Q: What does DFT-r2SCAN give for AlNi₆Sn in P4/mmm?
A: The E_hull is 12 meV atom⁻¹, the crystal binding energy relative to isolated atoms is 4.61 eV atom⁻¹, the density of states at the Fermi level is 0.41 per eV per atom, the Sommerfeld parameter γ from the bare DOS at E_F is 7.76 mJ/(mol K²), the density ρ is 8.78 g/cm³ and the formation energy E_f calculated with spin–orbit coupling (SOC) is -0.267 eV atom⁻¹.

Q: What does PBEsol+DMFT give for CoNiCu2 in R3m?
A: The Sommerfeld coefficient γ is 44.76 mJ/(mol K²).

Q: What does DFT-r2SCAN give for Am₂BrO₂ in C2/m?
A: The E_hull is 0.0 meV atom⁻¹, the crystal binding energy relative to isolated atoms is 5.20 eV atom⁻¹, the density of states at the Fermi level is 0.52 per eV per atom, the Sommerfeld parameter γ from the bare DOS at E_F is 6.15 mJ/(mol K²), the density ρ is 9.46 g/cm³ and the formation energy E_f calculated with spin–orbit coupling (SOC) is -2.896 eV atom⁻¹.

Q: What does PBEsol+DMFT at 600 K with a fixed double counting give for Ti2SnC MAX phase in P63/mmc?
A: The magnetic-ion share of the DMFT DOS at the gap edge where that share is smaller (0 if gapless or if a wide band sets the gap) is 0.00 % and the electronic heat capacity coefficient by DMFT is 4.660 mJ/(mol K²).

Task: estimate the DFT-r2SCAN result for FePd₂V in P4/mmm.
Answer: E_hull 5 meV atom⁻¹, crystal binding energy relative to isolated atoms 4.62 eV atom⁻¹, density of states at the Fermi level 0.60 per eV per atom, Sommerfeld parameter γ from the bare DOS at E_F 5.60 mJ/(mol K²) and density ρ 9.46 g/cm³

Task: estimate the DFT-r2SCAN result for BaEu₂O₅Pt in P-4b2.
Answer: E_hull 0.0 meV atom⁻¹, crystal binding energy relative to isolated atoms 5.50 eV atom⁻¹, density of states at the Fermi level 0.55 per eV per atom, Sommerfeld parameter γ from the bare DOS at E_F 11.79 mJ/(mol K²), density ρ 8.98 g/cm³ and formation energy E_f calculated with spin–orbit coupling (SOC) -2.595 eV atom⁻¹

Q: What does DFT-r2SCAN give for NNi₂Ta₄ in Fd-3m?
A: The E_hull is 0.0 meV atom⁻¹, the crystal binding energy relative to isolated atoms is 7.24 eV atom⁻¹, the density of states at the Fermi level is 0.62 per eV per atom, the Sommerfeld parameter γ from the bare DOS at E_F is 10.15 mJ/(mol K²), the density ρ is 14.79 g/cm³ and the formation energy E_f calculated with spin–orbit coupling (SOC) is -0.685 eV atom⁻¹.

Q: What does DFT-r2SCAN give for Al₂AuPd₆ in Fmmm?
A: The E_hull is 37 meV atom⁻¹, the crystal binding energy relative to isolated atoms is 4.47 eV atom⁻¹, the density of states at the Fermi level is 0.35 per eV per atom, the Sommerfeld parameter γ from the bare DOS at E_F is 7.47 mJ/(mol K²), the density ρ is 11.03 g/cm³ and the formation energy E_f calculated with spin–orbit coupling (SOC) is -0.558 eV atom⁻¹.